According to HSE06, Cs4Au2BiSb (space group Amm2, #38) has a computed least direct gap of 1.74 eV, a computed band gap with spin-orbit coupling of 1.56 eV and a computed least direct gap with spin-orbit coupling of 1.69 eV.
At the r2SCAN+U level, Li3Fe(CO3)(PO4) (space group P2_1/m, #11) shows an electrons per atom (filled shells, O 2p) of 5.0 and a band centre from the valence band top (filled shells, O 2p) of -4.65 eV.